Computed values

formula  space group  functional  magnetization M [Bohr magnetons per atom]
MgGdPd4In2  R-3m  PBEsol+SOC  0.88
MgAl2Se4  I-42m  r2SCAN+rVV10  0.00
Tl3NpSn2Te6  C2/m  r2SCAN+rVV10  0.00
FeVSbO6  P42nm  r2SCAN+U  0.00